Simulation summary

With EAM (force field), we obtain for monoclinic Ni₂Fe₂Co₂Pd (space group Pm) (Pm-ordered, unlike-pair fraction 42%) a configurational energy relative to the ordered Pm structure containing 46% unlike pairs of 6.439 meV per atom.
With optB88-vdW, we obtain for orthorhombic Ir₄NbSn₇ (space group Immm) (two solute atoms near each other) (remark: doubtful: it includes the strain energy of another functional's geometry) an energy of the pair relative to the two isolated defects of 0.091 eV.
Calculations on monoclinic gold(III) phosphate (space group C2/c) (temperature: 300 K) with DFT (r2SCAN) yield a κ-weighted median phonon group velocity for transport along the most conductive direction of 2.3 km s⁻¹ and a median phonon lifetime (heat-carrying modes, κ_max direction) of 33 ps.
Calculations on BaWO₄ (001) on top of LiF (100) with r²SCAN+rVV10 yield a work of separation of 0.467 J m-2, a shortest nearest-neighbour distance across the interface of 2.15 Å and an interface dipole of 0.128 eV.
Calculations on cubic Ba₂NiIrO₆ (space group Fm3̄m) with r²SCAN+U yield a formation enthalpy of -2.00 eV atom⁻¹.
Calculations on tetragonal MgZrPd₂Bi₂ (space group I4̄2d) with DFT (r2SCAN) yield an imaginary part of the interband dielectric function at 0.5 eV of 14, an imaginary part of the interband dielectric function at 0.75 eV of 13, an imaginary part of the interband dielectric function at 1 eV of 12, an imaginary part of the interband dielectric function at 1.25 eV of 15, an imaginary part of the interband dielectric function at 1.5 eV of 18 and an imaginary part of the interband dielectric function at 2 eV of 21.
With r²SCAN+U, we obtain for triclinic MoO(SO₄) (space group P1̄) a n(Mo 4d) per atom summed over filled states of 3.8, an occupied Mo 4d band center relative to the valence band maximum of -4.01 eV, a n(S 3p) per atom summed over filled states of 1.2, an occupied S 3p band center relative to the valence band maximum of -8.45 eV, a n(O 2p) per atom summed over filled states of 4.8 and an occupied O 2p band center relative to the valence band maximum of -4.83 eV.
With a learned potential, we obtain for amorphous Si76La15Y9 oxide a density ρ of 3.096 g cm⁻³, a total atomic number density of 66.930 atoms/nm³ and a mean cationic coordination number of 4.604.
With r²SCAN+rVV10, we obtain for monoclinic Ca₂Zn₂Sb₃ (space group C2/m) a Zn–Sb nearest-neighbor distance of 2.67 Å and a Ca–Sb nearest-neighbor distance of 3.13 Å.
With DFT (r2SCAN), we obtain for hexagonal HoGa₃ (space group P6₃/mmc) a Ho-5d N(EF) per eV per Ho atom of 0.40, a Ga-4s N(EF) per eV per Ga atom of 0.078 and a Ga-4p N(EF) per eV per Ga atom of 0.23.
Calculations on tetragonal MgCo₄Ge₆ (space group I4̄2m) with DFT (r2SCAN) yield a principal component of the electric field gradient at the magnesium site of 1.70 ×10²¹ V/m², an EFG asymmetry (Mg) of 0.00, a Mg quadrupolar coupling constant CQ (absolute value) of 8.20 MHz, a frequency of the uppermost Mg NQR line of 2.46 MHz, a principal component of the electric field gradient at the cobalt site of -3.29 ×10²¹ V/m² and an EFG asymmetry (Co) of 0.47.
Calculations on rhombohedral Cs₄HgAs₂ (space group R3̄m) with r²SCAN+rVV10 shifted to the HSE06 gap yield a refractive index for 589 nm light polarised normal to the c axis of 2.66 and a nc(589 nm) of 3.63.
With DFT (r2SCAN), we obtain for monoclinic Na₂Mn₂Se₃ (space group C2/c) a Weiss temperature θW of -831 K.
Calculations on tetragonal Ti₃Cu₅ (space group P4/mmm) with DFT (PBEsol) yield a formation enthalpy of -0.09 eV atom⁻¹.
With r²SCAN with HSE06 band edges, we obtain for V_{Pb} in monoclinic PTO (space group C2/c) (remark: further charges may be stable) a no. of unpaired e⁻ (charge +2) of 2 and a no. of unpaired e⁻ (charge -2) of 0.00.
Calculations on amorphous La80Ti20 oxide with r²SCAN with HSE06's shift (remark: a learned potential made the glass) yield a theoretical optical band gap (Tauc) of 4.62 eV and an optical constant n at 633 nm of 2.099.